First-principles data

trigonal Sr3Ag2Mg2P4 [P-3m1], under biaxial strain of -1% in the (10-10) plane
functional: CAM-B3LYP
average volume per atom: 23 A^3/atom

hexagonal ZrIrGa [P-62m]
functional: r2SCAN
average volume per atom: 17 A^3/atom

tetragonal BaMg2F6 [P4/mmm]
functional: r2SCAN
average volume per atom: 14 A^3/atom

tetragonal Ti4NiAu [P4/mmm]
functional: vdW-DF3-opt2
average volume per atom: 16 A^3/atom